Calculated properties

Q: What does HSE06 give for monoclinic DyPtF7 in P21/c, No. 14 (remark: 4f levels left out)?
A: The calculated smallest direct band-gap energy Eg,dir is 4.63 eV, the bandgap calculated with spin–orbit coupling (SOC) is 4.43 eV and the calculated smallest direct gap including spin–orbit coupling (SOC) is 4.43 eV.

Task: estimate the r²SCAN result for the (100) surface of ZnSb2 in Pna21.
Answer: γ_surf 0.32 J/m2

Task: estimate the r²SCAN result for orthorhombic Hf5Ge2Si2 in Cmce, No. 64.
Answer: Vzz(Ge) 6.43 ×10²¹ V/m², quadrupole asymmetry parameter for germanium 0.35, magnitude of CQ(Ge) 30.5 MHz, highest nuclear quadrupole resonance frequency of germanium 5.03 MHz, Vzz(Si) 2.41 ×10²¹ V/m² and quadrupole asymmetry parameter for silicon 0.10

Q: What does r2SCAN with HSE06 band edges give for a missing Se atom (VSe) in pyrite-type ruthenium diselenide?
A: The trap level Et − Ev (0/+1) is 0.76 eV and the trap depth Ec − Et (0/+1) is 0.50 eV.

Q: What does HSE06+BSE give for orthorhombic SrGeSn2O6 in Imm2, No. 44?
A: The binding energy E_bind of the lowest momentum-direct exciton is 0.590 eV, the EX (lowest bright state) is 2.842 eV and the 589 nm refractive index with excitonic contributions included is 2.263.

Task: estimate the r²SCAN result for SrGe in Pnma.
Answer: interband ε2 at 0.5 eV 5.3, interband ε2 at 0.75 eV 9.5, interband ε2 at 1 eV 8.7, interband ε2 at 1.25 eV 7.5, interband ε2 at 1.5 eV 5.3 and interband ε2 at 2 eV 13

Task: estimate the r²SCAN result for Ti2NbNi2Zn2 in R-3m.
Answer: (ρλ)_max (worst transport axis) 14.2 ×10⁻¹⁶ Ω m²

Task: estimate the r2SCAN with HSE06 band edges result for Al at the Si position (AlSi) in SrGa2Si2O8 feldspar (on the 8f position with (x, y, z) = (0.14, 0.42, 0.9)).
Answer: number of singly occupied orbitals in the +1 charge state 0.00, number of singly occupied orbitals in the 0 charge state 1 and number of singly occupied orbitals in the -1 charge state 0.00

Task: estimate the r²SCAN result for γ-Ga in Cmcm.
Answer: width of the hyperbolic frequency range 0.00 eV and interband ε2 averaged over 800–2500 nm 124

Task: estimate the r²SCAN result for triclinic CsGaSn2F8 in P-1, No. 2.
Answer: energy above the convex hull 53 meV per atom, cohesive energy (E_coh) 4.09 eV/atom, volumetric mass density 4.47 g/cm^3 and SOC-corrected formation energy -2.663 eV/atom

Task: estimate the HSE06 result for monoclinic SrCuIrO6 in C2, No. 5.
Answer: maximum absolute site-projected moment within Ir spheres 0.66 μ_B and maximum absolute site-projected moment within O spheres 0.18 μ_B

Task: estimate the r²SCAN result for monoclinic Na2PuSe2S in C2/m, No. 12.
Answer: first-neighbor distance r(Pu–S) 2.71 angstrom, first-neighbor distance r(Pu–Se) 2.82 angstrom, first-neighbor distance r(Na–S) 2.89 angstrom and first-neighbor distance r(Na–Se) 2.98 angstrom

Task: estimate the r2SCAN+rVV10 result for an electron trapped by its own lattice distortion in monoclinic YBiSe3 in P21/m, No. 11 (remark: no self-trapped carrier was found).
Answer: EST 0.00 eV

Task: estimate the r²SCAN result for delafossite CuInO2 in R-3m.
Answer: shear modulus 39.5 GPa, modulus of elasticity 108 GPa, ν 0.37, volumetric mass density 6.39 g/cm^3, bulk modulus of elasticity 133 GPa and universal anisotropy index (5G_V/GR + KV/KR − 6) 2.4

Q: What does HSE06 give for rhombohedral CrZr6I12 in R-3, No. 148?
A: The calculated E_gap is 1.64 eV.

Task: estimate the r²SCAN result for orthorhombic Ni2Rh in Immm, No. 71.
Answer: first-neighbor distance r(Ni–Rh) 2.54 angstrom

Q: What does PBEsol give for triclinic Au2In2TeSe3 in P1, No. 1?
A: The V/N is 26.9 Å^3/atom.

Task: estimate the r²SCAN result for tetragonal Ba4YMg5 in P4/mmm, No. 123.
Answer: orbital-resolved DOS at EF for Ba 5d (eV⁻¹ per Ba atom) 1.02 and orbital-resolved DOS at EF for Y 4d (eV⁻¹ per Y atom) 1.42

Q: What does r²SCAN give for GdIn3O6 in P2/c?
A: The calculated smallest direct band-gap energy Eg,dir is 2.14 eV.

Task: estimate the r2SCAN+rVV10 shifted to the HSE06 gap result for monoclinic C2H4N5NaO6 in C2/c, No. 15.
Answer: refractive index in the long-wavelength limit 1.70, ion-clamped dielectric constant 2.89, real part of the complex refractive index at 589 nm 1.75, long-wavelength birefringence 0.420, optical anisotropy Δn (589 nm) 0.490 and Abbe number Vd 17

Q: What does r²SCAN give for U6Ni in I4/mcm?
A: The total spin mag. moment incl. SO coupling is 1.52 μB per formula unit.

Q: What does r2SCAN+rVV10 give for β-W(100) on top of cubic MgS(100)?
A: The closest atomic contact across the interface is 2.46 angstrom and the dipole potential step across the interface is 1.45 eV.

Q: What does r²SCAN give for the (110) surface plane of cubic Y6In2O in Fm-3m, No. 225 (terminated by 4 Y, with Y2In2O beneath)?
A: The WF is 3.03 eV.

Q: What does r²SCAN give for the (101) surface of V4Zn5 in I4/mmm (ending in V2Zn over VZn2)?
A: The WF is 3.81 eV.